[HSE] monoclinic gallium(III) oxide, Hf at the Ga position paired with Al at the Ga position: net spin moment (charge +1) = 0 μB
[HSE] zinc-blende InP (space group F-43m), P on In's site next to Sn on In's site: net spin moment (charge +3) = 0 μB, net spin moment (charge +2) = 1 μB, net spin moment (charge +1) = 0 μB
[HSE] monoclinic hafnia (space group P2₁/c), Sn at the Hf position paired with Sn at the Hf position: net spin moment (charge +1) = 1 μB, net spin moment (charge 0) = 0 μB, net spin moment (charge -2) = 0 μB
[HSE] wurtzite ZnO (space group P63mc), Mg on Zn's site next to interstitial Zn (remark: Mg_Zn–Zn_i(+2) has rearranged away from the named sites): net spin moment (charge +2) = 0 μB
[HSE] cubic yttria, Y-site vacancy paired with Zr at the Y position: net spin moment (charge -2) = 0 μB
[HSE] monoclinic ZrO2 (space group P21/c), Ca on Zr's site next to a vacancy of O (remark: the host may rearrange around Ca_Zr–v_O(+2); a lower state of Ca_Zr–v_O(+2) may be missing): net spin moment (charge +2) = 0 μB
[HSE] α-aluminum oxide, Zr at the Al position paired with C at the O position (remark: C_O–Zr_Al(-3) has rearranged away from the named sites; the host may rearrange around C_O–Zr_Al(-3); another spin is within 0.1 eV): net spin moment (charge -3) = 0 μB
[HSE] wurtzite GaN (space group P63mc), As on N's site next to S on N's site: net spin moment (charge +2) = 1 μB, net spin moment (charge +1) = 0 μB
[HSE] bixbyite indium(III) oxide (space group Ia3̄), Sn at the In position paired with Ga at the In position: net spin moment (charge +1) = 0 μB
[HSE] zinc-blende GaAs (space group F-43m), vacancy of Ga next to interstitial Li (remark: the atom fills the vacancy): net spin moment (charge -2) = 0 μB